Simulation summary

| Crystal | Space group | System | Method | Remark | Result |
|---|---|---|---|---|---|
| Be3Zn2SeTe4 | R3m | -2.25% uniaxial strain along [11-20], other dimensions held | r2SCANh | - | theoretical smallest direct gap 2.199 eV |
| SnAuAg₂ | No. 156 | on the lattice of Ag2CuSn | DFT-PBEsol | doubtful | mean Fermi velocity 9.733 10⁵ m/s |
| ScInB₂O₆ | No. 148 | at 600 K | DFT-r2SCAN | - | frequency below which heat is carried (50%) 86 cm-1; frequency below which heat is carried (90%) 244 cm-1 |
| AlIn₆P₆As | No. 160 | neutral vacant In site (site 4 of 6), 42-atom cell | DFT-r2SCAN | doubtful: the moment doesn't fit the electron count, so bands are partly filled on this k-mesh | net spin moment of the cell 2.111 μB; largest spin moment on one atom 0.475 μB |
| Al₉AgSc₂ | No. 123 | - | DFT-r2SCAN | - | states at the Fermi level per eV per atom of its element (Sc 3d) 0.44; states at the Fermi level per eV per atom of its element (Ag 4d) 0.10; states at the Fermi level per eV per atom of its element (Al 3p) 0.20 |
| VPuO₅ | No. 15 | - | DFT-HSE06 | - | theoretical band gap 2.40 eV |
| InZn₂Ca | No. 51 | - | DFT-r2SCAN | - | field gradient Vzz (Ca) 0.50 ×10²¹ V/m²; field gradient's asymmetry (Ca) 0.22; quadrupole coupling size (Ca) 0.495 MHz; highest NQR line (Ca) 0.106 MHz; field gradient Vzz (In) -4.39 ×10²¹ V/m²; field gradient's asymmetry (In) 0.06 |
| InCuSeS | No. 160 | at 300 K | DFT-r2SCAN | - | frequency below which heat is carried (50%) 34 cm-1; frequency below which heat is carried (90%) 78 cm-1 |
| NaScB2O5 | P21/c | - | r2SCAN + SOC | - | valence spin splitting 0.00 meV; valence spin splitting coefficient α 0.00 eV Å; conduction spin splitting 0.00 meV; conduction spin splitting coefficient α 0.00 eV Å |
| MoTaAs₄ | No. 8 | - | DFT-r2SCAN | - | nearest neighbours (As–As) 2.47 Å; nearest neighbours (Mo–As) 2.59 Å; nearest neighbours (Ta–As) 2.65 Å |
| ScAuO₂ | No. 166 | - | DFT-HSE06 | - | theoretical smallest direct gap 2.951 eV; hole mass (harmonic mean over directions) 0.393 m_e; shear modulus (Hill average) 48.25 GPa; Young's modulus (Hill average) 130.6 GPa; elastic constant C11 217.7 GPa; elastic constant C12 72.98 GPa |
| CuAl2O4 | Fd-3m | N substituting for O, 1 in 16 | DFT-PBEsol | - | lattice constant a 8.089 Å; mean distance from the doped site to its 4 nearest neighbours 1.927 Å; change in volume per atom 0.368 % |
| AuRu₂Y₃ | No. 123 | +1.5% uniaxial strain along [100] | PET-OMAD-S (machine-learned potential) | - | lowest optical phonon at the zone centre (negative if imaginary) 56.90 cm⁻¹ |
| (001) GaSr₂ surface | No. 62 | - | DFT-r2SCAN | - | adsorption energy of whole CH4 in r2SCAN -0.12 eV |
| SnCaO₂S | No. 99 | - | DFT-r2SCAN | - | mean electron mass 0.21 m_e |
| a-Si-Al-Sr-Li-O (cation ratio Si:Al:Sr:Li = 63:15:12:10) | - | - | r2SCAN+rVV10 | a learned potential made the glass; this method failed its lab check; its conductivities tend to be low | Allen-Feldman thermal conductivity (600 K) 0.973 W/(m K) |
| PtNiSr₃O₆ | No. 167 | - | r2SCAN+U and HSE06 | - | electronic permittivity 4.18; ionic permittivity 8.62; refractive index 2.04; birefringence 0.160; reflectance below the gap 0.118; electronic polarisability 18.3 Å³ per formula unit |
| Zn₂Be₂Te₃Se | No. 5 | - | DFT-HSE06 | - | highest zone-centre vibration of the computed cell 486.2 cm⁻¹; energy of mixing from BeZnTe2 and BeZnSe2 in the I-42d structure 15.79 meV/atom |
| CaS₂C₂N₂ | No. 15 | - | r2SCAN shifted to the HSE06 gap | - | refractive index at 589 nm (at 33° from c) 1.72; refractive index at 589 nm (at 33° from a) 2.10; refractive index at 589 nm (along b) 2.29 |
| SrSi7P10 | P1 | - | DFT-r2SCAN | - | nearest neighbours (Si–P) 2.19 Å; nearest neighbours (Sr–P) 3.36 Å |
| TiCu₄Se₄ | No. 121 | - | DFT-r2SCAN | - | energy of formation -0.58 eV/atom |
| IrCeSr₂O₆ | No. 14 | - | DFT-r2SCAN | - | magnon bandwidth 89 meV |
| TiTe₂(0001) (P3̄m1) on a TaP(001) (I4₁md) substrate, fit 3 | - | - | r2SCAN+rVV10 | - | shortest distance across 2.72 Å; contact potential 0.517 eV |
| Ag₂Sc₂Sr₃O₅Se₂ | No. 139 | - | DFT-r2SCAN | - | energy of formation -2.64 eV/atom |
| AlBeMnCr | No. 216 | - | DFT-r2SCAN | - | spin polarisation at Fermi level -97 % |
| Zn₁₇Th₂ | No. 166 | - | DFT-r2SCAN | - | interband ε2 (3 eV) 14; interband ε2 (5 eV) 8.1 |
| SrLaNb2O3N3 | Pm | (010) surface | DFT-r2SCAN | - | surface energy 1.28 J/m2 |
| (001) K₂TeSe₃ surface | No. 14 | 18.8 Å film | DFT-HSE06 | - | theoretical band gap 2.69 eV |
| InKC₂O₆ | No. 148 | - | mBJ | - | median energy of the optical transitions 15.29 eV |
| BeRu/a-ZrO₂ | - | - | r2SCAN with HSE06 band edges | a learned potential made the glass; doubtful | hole barrier 3.74 eV |
| C₁₀H₅Cl₂NO₂ | No. 2 | - | r2SCAN+rVV10 | - | mean electron mass 11.00 m_e |
| In₄Sr₃Ba | No. 123 | - | DFT-r2SCAN | - | absorption of a small sphere in water (400 to 700 nm) 28 μm²/μm³; absorption of a small sphere in water (700 to 1350 nm) 6.9 μm²/μm³ |